* Ag9Au2Zn in P4/mmm: r²SCAN N(EF) including spin-orbit coupling 0.26 per eV per atom
* U2OsAl3 in P6_3/mmc, hexagonal: r²SCAN N(EF) including spin-orbit coupling 0.71 per eV per atom
* Ta2Nb5Mo4 in C2/m, monoclinic: r²SCAN N(EF) including spin-orbit coupling 0.79 per eV per atom
* RbCuHfTeS2 in Cmcm, orthorhombic: r²SCAN+rVV10 N(EF) including spin-orbit coupling 0.03 per eV per atom
* LaMg3Pt2 in Immm: r²SCAN N(EF) including spin-orbit coupling 0.41 per eV per atom, cohesive energy including spin-orbit coupling 3.97 eV/atom
* Pd5GaBi in P4/mmm: r²SCAN N(EF) including spin-orbit coupling 0.19 per eV per atom
* BaAlSn3 in Cmcm, orthorhombic: r²SCAN N(EF) including spin-orbit coupling 0.35 per eV per atom
* RhIrPd in P-3m1, trigonal: r²SCAN N(EF) including spin-orbit coupling 1.34 per eV per atom
* Ti2TaPt5 in Ibam, orthorhombic: r²SCAN N(EF) including spin-orbit coupling 0.42 per eV per atom, cohesive energy including spin-orbit coupling 6.22 eV/atom
* Ti4Ni3Pt2 in C2/m: r²SCAN N(EF) including spin-orbit coupling 0.90 per eV per atom, cohesive energy including spin-orbit coupling 5.34 eV/atom
* TaNbW in Fmm2, orthorhombic: r²SCAN N(EF) including spin-orbit coupling 0.95 per eV per atom, cohesive energy including spin-orbit coupling 7.18 eV/atom
* Nb2AuB2 in Cmmm, orthorhombic: r²SCAN N(EF) including spin-orbit coupling 0.36 per eV per atom
* CoRhIr2 in I-4m2, tetragonal: r²SCAN N(EF) including spin-orbit coupling 0.93 per eV per atom, cohesive energy including spin-orbit coupling 5.67 eV/atom
* Cu6GaSn in P-6m2, hexagonal: r²SCAN N(EF) including spin-orbit coupling 0.30 per eV per atom
* Ti6Sn2N in P-3m1, trigonal: r²SCAN N(EF) including spin-orbit coupling 0.66 per eV per atom
* Ba2PtGa5 in Cmcm, orthorhombic: r²SCAN N(EF) including spin-orbit coupling 0.27 per eV per atom
* HgSnSe in P3m1, trigonal: r²SCAN+rVV10 N(EF) including spin-orbit coupling 0.15 per eV per atom
* CaWB4 in P6/mmm, hexagonal: r²SCAN N(EF) including spin-orbit coupling 0.17 per eV per atom, cohesive energy including spin-orbit coupling 6.08 eV/atom
* Ti3BBi in P6_3/mmc, hexagonal: r²SCAN N(EF) including spin-orbit coupling 0.40 per eV per atom
* Th2RuBr2 in R-3m, rhombohedral: r²SCAN+rVV10 N(EF) including spin-orbit coupling 0.21 per eV per atom
* TaNi2Pt in Cmcm, orthorhombic: r²SCAN N(EF) including spin-orbit coupling 0.49 per eV per atom, cohesive energy including spin-orbit coupling 5.96 eV/atom
* V3WMn2 in P4/mmm, tetragonal: r²SCAN N(EF) including spin-orbit coupling 0.38 per eV per atom, cohesive energy including spin-orbit coupling 4.80 eV/atom
* ScRe2O6 in P2_1/c, monoclinic: r²SCAN N(EF) including spin-orbit coupling 0.34 per eV per atom
* ZrPtGa in P-62c: r²SCAN N(EF) including spin-orbit coupling 0.27 per eV per atom
* Ce2ReAl3 in P6_3/mmc, hexagonal: r²SCAN N(EF) including spin-orbit coupling 0.81 per eV per atom
* HfMn12 in C2, monoclinic: r²SCAN N(EF) including spin-orbit coupling 0.54 per eV per atom, cohesive energy including spin-orbit coupling 3.42 eV/atom
* Sc2Au4ZnGa in R-3m, rhombohedral: r²SCAN N(EF) including spin-orbit coupling 0.42 per eV per atom
* Ti12In3Bi in Pmmm, orthorhombic: r²SCAN N(EF) including spin-orbit coupling 0.78 per eV per atom
* Bi4Pd6O19 in I23: r²SCAN N(EF) including spin-orbit coupling 0.47 per eV per atom
* LaMg3Sn2 in C2/m: r²SCAN N(EF) including spin-orbit coupling 0.46 per eV per atom
* YPdBi in P6_3mc, hexagonal: r²SCAN N(EF) including spin-orbit coupling 0.06 per eV per atom
* Sr2Pd4Sn3 in Cmce, orthorhombic: r²SCAN N(EF) including spin-orbit coupling 0.43 per eV per atom